Simulation summary

HSE run on amorphous Si3N4, interstitial Ru (remark: this method failed its lab check in oxides; a learned potential made the glass) finished: σ of ε(+2/+1) − E_VBM over sites = 0.35 eV, σ of ε(+1/0) − E_VBM over sites = 0.40 eV